crystal, space group, case, theory, surface electron affinity [eV]
Cu2ScO4, I4_1/a, "(110) slab, terminated by O over 2 Cu, from the bulk band edges", r2SCAN meta-GGA, 5.57
Ag3VSe3S, R3m, "(02-21) slab, terminated by 3 Ag over Se, from the bulk band edges", HSE06 hybrid DFT, 4.89